First-principles data

Crystal, Space group, Functional, Result
Hg4STe3, "P-43m, cubic", DFT-LDA, volume of the conventional unit cell 247.7 Å³; number of formula units Z 1; volume per atom 30.96 Å³
ReMo2TiS8, "Imm2, orthorhombic", optB88-vdW, volume of the conventional unit cell 437.5 Å³; number of atoms in the cell 24; volume per atom 18.23 Å³
B2NP, P-6m2, DFT-LDA, volume of the conventional unit cell (Z = 1) 47.53 Å³
α-Co, "P63/mmc, hexagonal", DFT (PBEsol), volume of the conventional unit cell 20.67 Å³; number of atoms in the cell 2
In2BP3, "I-4m2, tetragonal", PBE+D3, volume of the conventional unit cell (12 atoms) 246.3 Å³; volume per atom 20.52 Å³
Al3B2As5, "I-4m2, tetragonal", BLYP, volume of the conventional unit cell (Z = 2) 405.5 Å³; volume per atom 20.27 Å³
ZnK2H4, "Pnma, orthorhombic", DFT (r2SCAN), volume of the conventional unit cell (28 atoms) 453.6 Å³
CuCsPoTe2Se, "P212121, orthorhombic", r²SCAN+rVV10, volume of the conventional unit cell (Z = 4) 806.6 Å³